With hybrid DFT (HSE06), we obtain for Y<sub>6</sub>Si<sub>3</sub>Te<sub>2</sub>S in C2/m a volume of the unit cell (Z = 2) of 613.9 Å³.
With DFT (PBE), we obtain for WMo3N4 in P-3m1 a unit-cell volume of 80.91 Å³ and a number of formula units Z of 1.
Calculations on BiZr<sub>4</sub>Te<sub>3</sub> in P-6m2 with DFT (r2SCAN) yield a volume of the conventional unit cell (8 atoms) of 197.2 Å³.
With hybrid DFT (HSE06), we obtain for Mo<sub>6</sub>RuNi in Pm-3 a cell volume V of 116.7 Å³ and a number of atoms in the cell of 8.
Calculations on Li<sub>5</sub>Ni<sub>3</sub>N<sub>3</sub> in P-62m with DFT (r2SCAN) yield a volume of the conventional unit cell of 125.1 Å³ and a number of formula units Z of 1.
With DFT (r2SCAN), we obtain for Li<sub>2</sub>Mg<sub>3</sub>Si<sub>2</sub> in R3m a unit cell volume (hexagonal axes) of 383.9 Å³ and a number of formula units Z of 3.
With PET-OMAD-S (machine-learned potential), we obtain for Y2BAlN4 in Pmm2 a cell volume V (Z = 1) of 98.23 Å³.
Calculations on B2 PdCu in Pm-3m with DFT (LDA) yield a volume of the unit cell (Z = 1) of 25.26 Å³.
Calculations on Ca<sub>3</sub>Ni<sub>2</sub>O<sub>6</sub> in I4/mmm with r²SCAN+U yield a volume of the unit cell (22 atoms) of 258.5 Å³.
Calculations on Sc<sub>4</sub>Ga<sub>7</sub>Si in Cm with DFT (PBEsol) yield a unit-cell volume of 422.0 Å³ and a number of atoms in the cell of 24.
Calculations on SrYAuSe<sub>2</sub>S in Pm with DFT (PBEsol) yield a unit cell volume of 293.3 Å³, a number of formula units Z of 2 and a volume per atom of 24.44 Å³.
With r²SCAN+rVV10, we obtain for KTlMnCl<sub>6</sub> in Pc a conventional cell volume of 470.9 Å³ and a number of formula units Z of 2.